| compound | symmetry | functional | remark | result |
|---|---|---|---|---|
| YFe2Co2 | I4/mmm | r²SCAN | - | magnetic moment per formula unit 7.73 μB |
| SiB4O5N2 | Imm2 | r²SCAN | - | magnetic moment 0.00 μB per formula unit |
| Ti4Cu3 | P6/mmm | r²SCAN | - | magnetic moment per formula unit 0.00 μB |
| YIrSn | P-62m | r2SCAN+rVV10 | - | net magnetic moment 0.00 μB per formula unit |
| Fe3CoSi4 | R3 | HSE | - | magnetic moment per formula unit 5.00 μB |
| MgFe5O8 | Imm2 | PBE+U | another spin order may be lower | total magnetic moment 4.00 μB per formula unit |
| KAg3TiTe4 | P-43m | r²SCAN | - | net moment 0.00 μB/formula unit |
| LaCrCoSi2 | P4/nmm | r²SCAN | - | total magnetic moment per formula unit 0.00 μB |
| TiVO4 | Aem2 | r²SCAN | the magnetic order is undecided | net moment per formula unit 1.00 μB |
| GaMoO2 | P-6m2 | r²SCAN | - | net magnetic moment 0.00 μB/formula unit |
| VAu2 | Cmcm | r2SCAN+D4 | in its own antiferromagnetic order | net moment 0.00 μB/formula unit |
| CsTeF7 | R3 | r²SCAN | - | total magnetic moment 0.00 μB per formula unit |
| MnS | Fm-3m | DFT-LDA | not the ground state | total magnetic moment per formula unit 3.70 μB |
| BaCu2VO5 | P212121 | r²SCAN | - | total magnetic moment 0.00 μB per formula unit |
| SrAlSiN3 | Cc | r2SCAN+rVV10 | - | net moment per formula unit 0.00 μB |
| Cr3Ge5O16 | Imm2 | r2SCAN+U | the magnetic order is undecided | total spin moment 6.0 μB/formula unit |